DFT results

Crystal & Symmetry & Method & Remark & Result \\
\hline
ReTe2 & P-1 & r2SCAN+rVV10 & - & unit cell volume 311.8 Å³; number of atoms in the cell 12 \\
Ti3Pt4Sb4 & R3m & DFT (r2SCAN) & - & unit cell volume (hexagonal axes, Z = 3) 708.5 Å³; volume per atom 21.47 Å³ \\
SrPbZr2O6 & Pmm2 & DFT (PBE) & - & unit cell volume 148.3 Å³; number of formula units Z 1 \\
Cs2Li4MoO6 & P-3m1 & PET-OMat-S (machine-learned potential) & - & unit cell volume 177.0 Å³; number of atoms in the cell 13 \\
CaAuP & F-43m & PET-OMAD-S (machine-learned potential) & - & unit cell volume 256.6 Å³; number of atoms in the cell 12; volume per atom 21.38 Å³ \\
pyrite-type PbO2 & - & PET-OMat-S (machine-learned potential) & - & unit cell volume (12 atoms) 162.4 Å³; volume per atom 13.53 Å³ \\
Zn3Se2S & Cc & r2SCAN+rVV10 & - & unit cell volume (24 atoms) 512.4 Å³ \\
PtGe2Te2Se2 & C2/m & r2SCAN+rVV10 & - & unit cell volume (Z = 2) 354.6 Å³ \\
LaCoPtAs2 & I-4m2 & hybrid DFT (HSE06) & doubtful & unit cell volume 190.9 Å³; number of formula units Z 2; volume per atom 19.09 Å³ \\
La3CdAl3Ge2 & P-62m & hybrid DFT (HSE06) & - & unit cell volume 214.0 Å³; number of formula units Z 1 \\
Sn4AsS2Cl & Pm & rev-vdW-DF2 & - & unit cell volume 208.8 Å³; number of formula units Z 1 \\
NiHf6Te8 & R-3 & DFT (r2SCAN) & - & unit cell volume (hexagonal axes, Z = 3) 1463 Å³ \\
LuAl3C3 & P6_3/mmc & DFT (r2SCAN) & - & unit cell volume (14 atoms) 169.4 Å³ \\
SrMg2Pb2 & I4/mmm & optB86b-vdW & - & unit cell volume (10 atoms) 305.6 Å³ \\
BaNiS2 & P4/nmm & DFT (PBE) & - & unit cell volume 173.6 Å³; number of formula units Z 2; volume per atom 21.71 Å³ \\
CdSc2SnO6 & R3 & DFT (PBEsol) & - & unit cell volume (hexagonal axes) 368.6 Å³; number of formula units Z 3 \\
CdZrF6 & P-31c & SevenNet-l3i5 (machine-learned potential) & - & unit cell volume 282.7 Å³; number of atoms in the cell 16 \\
Fe2AlO4 spinel & - & DFT (PBEsol) & - & unit cell volume (Z = 8) 569.3 Å³ \\
Nb8V & I4/mmm & DFT (PBEsol) & - & unit cell volume 305.9 Å³; number of formula units Z 2; volume per atom 17.00 Å³ \\
BaPt2Si2 & C2/c & DFT (r2SCAN) & - & unit cell volume (Z = 4) 431.0 Å³ \\
TiBe12 & I4/mmm & SCAN & - & unit cell volume 222.6 Å³; number of formula units Z 2 \\
BaAg2GeSi & Fmm2 & PET-OMAD-S (machine-learned potential) & - & unit cell volume 430.1 Å³; number of atoms in the cell 20 \\
YScAl2N4 & R3m & DFT (PBEsol) & - & unit cell volume (hexagonal axes) 504.5 Å³; number of atoms in the cell 48 \\
Mn2FePtNi4Pd4 & P1 & PET-OMat-S (machine-learned potential) & - & unit cell volume 160.9 Å³; number of atoms in the cell 12 \\